According to r²SCAN, AcPdSn [P-6m2] has a magnetic moment per atom of 0.0 μ_B/atom.
At the GGA-PBEsol level, Ti2Se2S [Immm] shows a magnetic moment per atom of 0.0 μ_B/atom.
According to r2SCAN+rVV10, Li2HgSnSe4 [I-42m] has a magnetic moment per atom of 0.0 μ_B/atom.
According to r²SCAN, Tc3Rh [P63/mmc] has a magnetic moment per atom of 0.0 μ_B/atom.
At the r2SCAN+rVV10 level, Hf5Si3N [P63/mcm] shows a magnetic moment per atom of 0.0 μ_B/atom.
According to r2SCAN+rVV10, La2O2Cl [P4/nmm] has a magnetic moment per atom of 0.0 μ_B/atom.
At the r²SCAN level, Ca5Pd2Sn [I4/mcm] shows a magnetic moment per atom of 0.0 μ_B/atom.
At the r²SCAN level, Na4Ti11O24 [C2/m] shows a magnetic moment per atom of 0.0 μ_B/atom.